Within r2SCAN, ScRh6As4 [P-6m2] is found to have a Sc 3d contribution to N(E_F) in states per eV per Sc atom of 0.65, a Rh 4d contribution to N(E_F) in states per eV per Rh atom of 0.59, an As 4s contribution to N(E_F) in states per eV per As atom of 0.023 and an As 4p contribution to N(E_F) in states per eV per As atom of 0.25.
ZrMnIr [Imma] ((001) plane strained biaxially by +1.5%) was studied in r2SCAN, where its net spin moment equals 0.00 μB/atom.
C12H10MnN4O10 [C2/c] was studied in r²SCAN+rVV10, where its electron DOS effective mass equals 7.8 m_0, its N_c at 300 K equals 5.5e+20 cm⁻³, its spacing of the two lowest conduction bands in the spin channel of the CBM equals 0.00 eV, its valence band DOS mass equals 21 m_0, its N_v at 300 K equals 2.5e+21 cm⁻³ and its separation of the two highest valence bands in the VBM spin channel equals 0.09 eV.
Sr2AgAu [P21/m] was studied in r2SCAN, where its elastic tensor component C46 equals 0.7 GPa.